Calculated properties

In2SiF6 (Fmmm)
functional: r2SCAN+rVV10
volume: 15.8 Å³/atom

Cd1 Sn1 Te4 Zn2 (No. 82)
functional: BEEF-vdW
volume: 36.0 Å³/atom